With SevenNet-0 (machine-learned potential), we obtain for Mo4Ru6CoNi (Cm) a unit-cell volume (Z = 2) of 336.7 Å³.

Calculations on HfTi3Se8 (P-43m) with PET-OMAD-S (machine-learned potential) yield a unit cell volume of 253.7 Å³, a number of formula units Z of 1 and a volume per atom of 21.14 Å³.